DFT results

MACE-MPA-0 (machine-learned potential) gives PtCoSi (F-43m) a conventional cell volume of 177.0 Å³ and a number of formula units Z of 4.
BLYP gives Cs$_2$SiH$_6$ (Fm$\bar{3}$m, #225) a cell volume V of 682.7 Å³ and a number of atoms in the cell of 36.